Calculated properties

Calculations on Ta4Au2CN (space group P-3m1) with DFT (r2SCAN) yield a bare conduction-electron plasma energy E_p of 4.62 eV, a smallest principal value of unscreened ħω_p of 3.81 eV, a first (lowest) plasmon energy of 17.80 eV, a solar absorptance at zero transmittance of 43 %, a T_lum (film thickness 10 nm) of 22 % and a hyperbolic window width of 0.00 eV. Calculations on Pd12Ga3Sn (space group P4/mmm) with DFT (r2SCAN) yield a bare conduction-electron plasma energy E_p of 4.05 eV, a smallest principal value of unscreened ħω_p of 3.70 eV, a −ε′/ε″ (633 nm) of 0.22, a solar absorptance at zero transmittance of 38 %, a T_lum (film thickness 10 nm) of 15 % and a hyperbolic window width of 0.00 eV. Calculations on Mg5PdAu4 (space group P4/mmm) with DFT (r2SCAN) yield a bare conduction-electron plasma energy E_p of 7.90 eV, a smallest principal value of unscreened ħω_p of 7.44 eV, a first (lowest) plasmon energy of 14.22 eV, a −ε′/ε″ (633 nm) of 2.4, a solar absorptance at zero transmittance of 15 % and a T_lum (film thickness 10 nm) of 29 %. Calculations on Ca5Pd4 (space group C2/m) with DFT (r2SCAN) yield a bare conduction-electron plasma energy E_p of 3.36 eV, a smallest principal value of unscreened ħω_p of 3.07 eV, a first (lowest) plasmon energy of 9.37 eV, a −ε′/ε″ (633 nm) of 0.58, a solar absorptance at zero transmittance of 42 % and a T_lum (film thickness 10 nm) of 45 %.